MnCs3H5 in I4/mcm was studied in r2SCAN, where its crystallographic density Dx equals 3.49 g/cc and its E_coh per atom equals 2.14 eV atom⁻¹.

When unstrained ZnLiAs (zincblende, F-43m) is measured, the density is 4.58 g/cm³. Within PBEsol, half-Heusler ZnLiAs (under biaxial strain of -3% in the (001) plane) is found to have a crystallographic density Dx of 5.006 g/cc, a mean NN distance of 2.514 angstrom, a minimum first-shell distance around As of 2.514 angstrom, a longest As–neighbour distance in the first coordination sphere of 2.514 angstrom and a lattice strain perpendicular to the (001) planes of 2.015 %.

Within PBE, Pb3GeO5 in P2_1 is found to have a crystallographic density Dx of 7.76 g/cc and an E_coh per atom of 4.45 eV atom⁻¹.

Within PBE, Al2Ba in P6/mmm is found to have a crystallographic density Dx of 3.37 g/cc, an E_coh per atom of 3.12 eV atom⁻¹ and a DOS at EF of 0.74 per eV per atom.

Sc2PCl2 in P-3m1 was studied in rev-vdW-DF2, where its crystallographic density Dx equals 3.02 g/cc and its DOS at EF equals 0.29 per eV per atom.

Within r2SCAN, V2ZrH3 in R-3m is found to have a crystallographic density Dx of 5.73 g/cc, an energy relative to competing phases of 57 meV atom⁻¹, an E_coh per atom of 4.03 eV atom⁻¹ and a DOS at EF of 0.38 per eV per atom.

InAu2Th in Fm-3m was studied in r2SCAN, where its crystallographic density Dx equals 13.49 g/cc, its energy relative to competing phases equals -44 meV atom⁻¹, its E_coh per atom equals 4.49 eV atom⁻¹ and its DOS at EF equals 0.48 per eV per atom.

Ag2CaZrO4 in C2/m was studied in PBE, where its crystallographic density Dx equals 5.37 g/cc, its energy relative to competing phases equals 8 meV atom⁻¹ and its E_coh per atom equals 5.29 eV atom⁻¹.

Pt3Cu in Cmmm was studied in r2SCAN, where its crystallographic density Dx equals 18.62 g/cc, its energy relative to competing phases equals -19 meV atom⁻¹, its E_coh per atom equals 5.38 eV atom⁻¹ and its DOS at EF equals 0.73 per eV per atom.

Ba2LiI5 in I4/mcm was studied in r²SCAN+rVV10, where its crystallographic density Dx equals 4.14 g/cc, its energy relative to competing phases equals 76 meV atom⁻¹ and its E_coh per atom equals 3.50 eV atom⁻¹.

Cr3F7 in P2_1/m was studied in r²SCAN+U, where its crystallographic density Dx equals 3.70 g/cc and its energy relative to competing phases equals 28 meV atom⁻¹.

Within r²SCAN+rVV10, PaBiO4 in I4_1/amd is found to have a crystallographic density Dx of 10.30 g/cc and an E_coh per atom of 6.36 eV atom⁻¹.

Within r2SCAN, SnZn4CsSb2 in P4/mmm is found to have a crystallographic density Dx of 5.78 g/cc, an energy relative to competing phases of 40 meV atom⁻¹, an E_coh per atom of 2.05 eV atom⁻¹ and a DOS at EF of 0.13 per eV per atom.

MnNdSbO in P4/nmm was studied in r2SCAN, where its crystallographic density Dx equals 6.68 g/cc and its energy relative to competing phases equals -85 meV atom⁻¹.

Within PBEsol, K3Sc2V3O12 in Ia-3d is found to have a crystallographic density Dx of 3.36 g/cc.

Within r²SCAN+rVV10, NaLaMgH6 in P3 is found to have a crystallographic density Dx of 3.26 g/cc and an energy relative to competing phases of 25 meV atom⁻¹.

Bi8Sm3LaO18 in Cm was studied in r2SCAN, where its crystallographic density Dx equals 8.03 g/cc and its energy relative to competing phases equals 11 meV atom⁻¹.

Within r2SCAN, CaNaF3 in Im-3 is found to have a crystallographic density Dx of 2.67 g/cc, an energy relative to competing phases of 103 meV atom⁻¹ and an E_coh per atom of 4.78 eV atom⁻¹.

Ca2In2Te3 in R-3m was studied in r2SCAN, where its crystallographic density Dx equals 5.04 g/cc, its energy relative to competing phases equals 42 meV atom⁻¹ and its E_coh per atom equals 3.45 eV atom⁻¹.

Mo3RaSe3 in P6_3/m was studied in r²SCAN+rVV10, where its crystallographic density Dx equals 7.72 g/cc, its energy relative to competing phases equals 24 meV atom⁻¹ and its E_coh per atom equals 4.92 eV atom⁻¹.

Within r²SCAN+rVV10, SnSr3I8 in R-3m is found to have a crystallographic density Dx of 4.38 g/cc, an energy relative to competing phases of 16 meV atom⁻¹ and an E_coh per atom of 3.32 eV atom⁻¹.

Within r2SCAN, BiPdLi2 in F-43m is found to have a crystallographic density Dx of 7.82 g/cc, an energy relative to competing phases of -14 meV atom⁻¹ and a DOS at EF of 0.32 per eV per atom.

Experiment gives unstrained CdTe (F-43m) a density of 5.85 g/cm³ (polycrystal, hot-pressed). Within PBEsol, zinc-blende CdTe (uniaxial [001] strain of +1.5%) is found to have a crystallographic density Dx of 5.784 g/cc, a mean NN distance of 2.818 angstrom, a minimum first-shell distance around Cd of 2.818 angstrom, a longest Cd–neighbour distance in the first coordination sphere of 2.818 angstrom and an average strain perpendicular to the loading direction of -0.595 %.

Within r2SCAN, Na3TeF in Pm-3m is found to have a crystallographic density Dx of 3.52 g/cc, an energy relative to competing phases of -1 meV atom⁻¹ and an E_coh per atom of 3.13 eV atom⁻¹.